MgZnO2 (Cmmm, orthorhombic) by ensemble Monte Carlo (on r2SCAN's valleys corrected by HSE06) -> electron v_avg from x = 0 to 50 nm under an applied field of 300 kV/cm 1.89 10⁷ cm/s, electron drift velocity at 300 kV/cm 2.00 10⁷ cm/s